Calculated properties

With r2SCAN meta-GGA, we obtain for Sc6CoIn2 (P-62m, No. 189) a magnetic moment at the Co site of 1.06 μB and a magnetic moment at the In site of -0.06 μB.

Calculations on BaV7O9 (P4/mmm, No. 123) with r²SCAN+U yield a V/N of 11.3 Å³ per atom.

Calculations on La2Pt4GaSb3 (P-4m2) with r2SCAN meta-GGA yield a mean Bader basin volume V_Bader of La of 22.5 Å3, a mean Bader basin volume V_Bader of Pt of 24.1 Å3, a mean Bader basin volume V_Bader of Ga of 15.4 Å3 and a mean Bader basin volume V_Bader of Sb of 21.0 Å3.

With r2SCAN meta-GGA, we obtain for Cs2U3Po2O14 (P-1, No. 2) a mean Bader basin volume V_Bader of Cs of 35.4 Å3, a mean Bader basin volume V_Bader of U of 14.6 Å3, a mean Bader basin volume V_Bader of Po of 22.5 Å3 and a mean Bader basin volume V_Bader of O of 16.5 Å3.

Calculations on substitutional cobalt on the zirconium site in zirconium(IV) molybdate (ZrMo2O8) (C2/m, No. 12) with r²SCAN+rVV10 with HSE06 band edges (remark: further charges may be stable) yield a (0/-) acceptor level above the valence band of 1.60 eV and a (0/-) acceptor level below the conduction band of 2.69 eV.

With r2SCAN meta-GGA, we obtain for Sr8Al (I4/mmm, No. 139) a mean Bader basin volume V_Bader of Sr of 44.5 Å3 and a mean Bader basin volume V_Bader of Al of 75.7 Å3.

Calculations on Cu3Fe(PO4)4 (Pm, No. 6) with r²SCAN+U yield a magnetic moment at the Fe site of 3.97 μB.

Calculations on the Ti8C5 (01-15) (R-3m)/tungsten disilicide (101) (I4/mmm) interface with r²SCAN+rVV10 yield an interface separation energy of 2.94 J m⁻², a minimum atom–atom distance between film and substrate of 1.88 Å and a contact potential difference (CPD) of -1.31 eV.